compound & symmetry & system & functional & atomic volume [Å³/atom] \\
\hline
Cs$_2$Bi$_2$SnS$_6$ & C2/m & - & r2SCAN+rVV10 & 30.8 \\
K$_2$In$_2$S$_3$Te & C2 & under biaxial strain of +1% in the (010) plane & DFT-HSE06 & 32.9 \\